Computed values

SrRuO3 (space group Cmcm, orthorhombic), Mössbauer hyperfine parameters of 99Ru by r2SCAN meta-GGA => isomer shift (IS) at the Ru site relative to Ru metal -0.24 mm/s, quadrupole coupling eQV_zz at the Ru site 0.97 mm/s, zz component of the Ru electric-field-gradient tensor in its principal axis system 12.5 ×10²¹ V/m², (Vxx − Vyy)/Vzz at the Ru site 0.10
BiRuO4 (space group P2_1/c, monoclinic), Mössbauer hyperfine parameters of 99Ru by r2SCAN meta-GGA => isomer shift (IS) at the Ru site relative to Ru metal -0.01 mm/s, quadrupole coupling eQV_zz at the Ru site 0.30 mm/s, zz component of the Ru electric-field-gradient tensor in its principal axis system 3.93 ×10²¹ V/m², (Vxx − Vyy)/Vzz at the Ru site 0.79
MnNiRuAl (space group F-43m, cubic), Mössbauer hyperfine parameters of 99Ru by r2SCAN meta-GGA => isomer shift (IS) at the Ru site relative to Ru metal -0.31 mm/s, quadrupole coupling eQV_zz at the Ru site 0.00 mm/s
La2Ru (space group Pnma, orthorhombic), Mössbauer hyperfine parameters of 99Ru by r2SCAN meta-GGA => isomer shift (IS) at the Ru site relative to Ru metal 0.28 mm/s, quadrupole coupling eQV_zz at the Ru site -0.20 mm/s, zz component of the Ru electric-field-gradient tensor in its principal axis system -2.52 ×10²¹ V/m², (Vxx − Vyy)/Vzz at the Ru site 0.07
MnFeRu4Ga2 (space group P4/mmm), 99Ru Mössbauer spectrum by r2SCAN meta-GGA => isomer shift (IS) at the Ru site relative to Ru metal -0.38 mm/s, quadrupole coupling eQV_zz at the Ru site -0.02 mm/s
K2RuW3O12 (space group R-3m, rhombohedral), Mössbauer hyperfine parameters of 99Ru by r2SCAN meta-GGA => isomer shift (IS) at the Ru site relative to Ru metal -0.19 mm/s, quadrupole coupling eQV_zz at the Ru site 1.47 mm/s, zz component of the Ru electric-field-gradient tensor in its principal axis system 18.9 ×10²¹ V/m², (Vxx − Vyy)/Vzz at the Ru site 0.10
ScCrRu2C (space group P4/mmm, tetragonal), Mössbauer hyperfine parameters of 99Ru by r2SCAN meta-GGA => isomer shift (IS) at the Ru site relative to Ru metal -0.24 mm/s, quadrupole coupling eQV_zz at the Ru site 0.52 mm/s, zz component of the Ru electric-field-gradient tensor in its principal axis system 6.70 ×10²¹ V/m², (Vxx − Vyy)/Vzz at the Ru site 0.86
La3RuAl3Si2 (space group P-62m, hexagonal), Mössbauer hyperfine parameters of 99Ru by r2SCAN meta-GGA => isomer shift (IS) at the Ru site relative to Ru metal -0.21 mm/s, quadrupole coupling eQV_zz at the Ru site -0.38 mm/s, zz component of the Ru electric-field-gradient tensor in its principal axis system -4.97 ×10²¹ V/m², (Vxx − Vyy)/Vzz at the Ru site 0.00
Sr8Fe2Ru2O13 (space group C2/m, monoclinic), Mössbauer hyperfine parameters of 99Ru by r2SCAN meta-GGA => isomer shift (IS) at the Ru site relative to Ru metal -0.24 mm/s, quadrupole coupling eQV_zz at the Ru site 0.69 mm/s, zz component of the Ru electric-field-gradient tensor in its principal axis system 8.91 ×10²¹ V/m², (Vxx − Vyy)/Vzz at the Ru site 0.61
RuRhAl2 (space group Fm-3m, cubic), Mössbauer hyperfine parameters of 99Ru by r2SCAN meta-GGA => isomer shift (IS) at the Ru site relative to Ru metal -0.45 mm/s, quadrupole coupling eQV_zz at the Ru site 0.00 mm/s
La5Ru2Sb (space group I4/mcm, tetragonal), Mössbauer hyperfine parameters of 99Ru by r2SCAN meta-GGA => isomer shift (IS) at the Ru site relative to Ru metal 0.20 mm/s, quadrupole coupling eQV_zz at the Ru site -0.16 mm/s, zz component of the Ru electric-field-gradient tensor in its principal axis system -2.12 ×10²¹ V/m², (Vxx − Vyy)/Vzz at the Ru site 0.43
FeRu4Ga3 (space group I4/mmm, tetragonal), Mössbauer hyperfine parameters of 99Ru by r2SCAN meta-GGA => isomer shift (IS) at the Ru site relative to Ru metal -0.48 mm/s